compound	space group	case	functional	surface energy per unit area [J m⁻²]
HfTa2	P6_3/mmc, hexagonal	(11-21) surface	r2SCAN	2.34
CsNbO2F2	Pc, monoclinic	(010) surface	PBEsol	0.25